DFT results

GeOsS (P2₁2₁2₁) was studied in r2SCAN+rVV10, where its unit cell volume (Z = 8) equals 380.9 Å³.

Within PET-OMat-S (machine-learned potential), Sc2YAlN4 (Cm) is found to have a cell volume V of 187.8 Å³, a number of atoms in the cell of 16 and a volume per atom of 11.74 Å³.